Compound  Space group  Method  Result  experiment
K2O2  #64  r²SCAN  isochoric heat capacity (50 K) 22.0 J/(mol K); isochoric heat capacity (100 K) 54.4 J/(mol K); isochoric heat capacity (200 K) 79.2 J/(mol K); isochoric heat capacity (298 K) 87.6 J/(mol K); isochoric heat capacity (600 K) 96.0 J/(mol K); isochoric heat capacity (1000 K) 98.4 J/(mol K)  heat capacity 115 J/(mol K) (298 K)
Y4ZrPd15  P4/mmm  r²SCAN  energy above hull 0.0 meV/atom; cohesive energy 5.07 eV/atom; states at Fermi level 0.27 per eV per atom; unenhanced Sommerfeld coefficient 12.6 mJ/(mol K²); density 10.03 g/cm³  -